Compound; Space group; Method; Remark; Direction-averaged hole mass mh (harmonic mean) [m_e]
NaCaTlSn; F-43m; DFT-r2SCAN; doubtful: the gap is so narrow that the bands may be inverted; 0.099
In4Al2P5As; P3m1; DFT-PBEsol; -; 0.208